Computed values

compound & symmetry & method & atomic volume [Å^3/atom] \\
\hline
Ba1 Ge1 Te3 & C2/m, no. 12 & r2SCAN+rVV10 & 36.1 \\
Ba1 Cu3 Ni4 O28 P8 & P2, no. 3 & r2SCAN+U & 11.2 \\